Computed values

NaLuS2 (R-3m) (+3% biaxial strain in the (0001) plane) was studied in r2SCAN, where its energy relative to the unstrained structure equals 15.61 meV per atom and its average in-plane stress (tensile positive) equals 3.713 GPa.
2H-ScCuO$_2$ (P6$_3$/mmc, No. 194) (shear strain of +2.25% between the [0001] and [11$\bar{2}$0] directions) was studied in r2SCAN, where its energy relative to the unstrained structure equals 0.424 meV per atom and its shearing stress (τ) equals 0.457 GPa.
Within r2SCAN, Sr3Ga2Cu2O5Se2 (I4/mmm) (+0.5% uniaxial strain along [100]) is found to have an energy relative to the unstrained structure of 0.119 meV per atom and an applied uniaxial stress (σ > 0 for tension) of 0.543 GPa.
Within r2SCAN+rVV10, Pb$_3$SnSTe$_3$ (R3m, No. 160) (+2% strain applied along the [0001] axis) is found to have an energy relative to the unstrained structure of 1.556 meV per atom and an applied uniaxial stress (σ > 0 for tension) of 0.733 GPa.
Mg2Si (Fm-3m) (-2% biaxial strain in the (111) plane) was studied in PBEsol, where its energy relative to the unstrained structure equals 7.423 meV per atom and its average in-plane stress (tensile positive) equals -2.913 GPa.
Within r2SCAN+SOC, Rb2LiIrBr6 (P-3m1) (+2.4% biaxial strain in the (11-20) plane, other dimensions held) is found to have an energy relative to the unstrained structure of 2.952 meV per atom and an average in-plane stress (tensile positive) of 0.596 GPa.
ilmenite-type CuVO$_3$ (R$\bar{3}$, No. 148) (+1.5% strain applied along the [0001] axis) was studied in BLYP, where its energy relative to the unstrained structure equals -0.235 meV per atom and its applied uniaxial stress (σ > 0 for tension) equals 1.847 GPa.
Within Stillinger-Weber (force field), zinc-blende GaN (F$\bar{4}$3m, No. 216) (-2.4% isotropic strain within the (001) plane) is found to have an energy relative to the unstrained structure of 13.95 meV per atom and an average in-plane stress (tensile positive) of -8.311 GPa.
Within PET-MAD-S 1.6 (machine-learned potential), W3VMn8 (P3m1) (-1.2% biaxial strain in the (0001) plane) is found to have an energy relative to the unstrained structure of 4.126 meV per atom and an average in-plane stress (tensile positive) of -4.761 GPa.
Sr$_3$V$_2$O$_8$ (C2, No. 5) (+1.6% isotropic strain within the (001) plane) was studied in PBEsol, where its energy relative to the unstrained structure equals 2.450 meV per atom and its average in-plane stress (tensile positive) equals 1.963 GPa.
LiNbO2 (P63/mmc) (-1% biaxial strain in the (10-10) plane) was studied in SOGGA, where its energy relative to the unstrained structure equals 2.558 meV per atom and its average in-plane stress (tensile positive) equals -3.914 GPa.
MgAgCl$_3$ (P$\bar{3}$1m, No. 162) (+1.2% isotropic strain within the (11$\bar{2}$0) plane) was studied in r2SCAN, where its energy relative to the unstrained structure equals 0.790 meV per atom and its average in-plane stress (tensile positive) equals 0.451 GPa.
RuNi$_2$Cu (P$\bar{6}$m2, No. 187) (-1.5% strain applied along the [1$\bar{1}$00] axis) was studied in MACE-MPA-0 (machine-learned potential), where its energy relative to the unstrained structure equals 1.915 meV per atom and its applied uniaxial stress (σ > 0 for tension) equals -3.385 GPa.
Within GFN1-xTB (tight binding), ε-Ti$_2$N (under biaxial strain of +2.4% in the (100) plane, other dimensions fixed) is found to have an energy relative to the unstrained structure of -48.97 meV per atom and an average in-plane stress (tensile positive) of 6.881 GPa.
YNiAuZn (R3m, No. 160) (+2.25% isotropic strain within the (0001) plane) was studied in SevenNet-l3i5 (machine-learned potential), where its energy relative to the unstrained structure equals 7.562 meV per atom and its average in-plane stress (tensile positive) equals 2.823 GPa.
Sr$_2$SnO$_4$ (Cmce, No. 64) (-1% isotropic strain within the (100) plane) was studied in MACE-MPA-0+D3(BJ) (machine-learned potential), where its energy relative to the unstrained structure equals 2.239 meV per atom and its average in-plane stress (tensile positive) equals -2.414 GPa.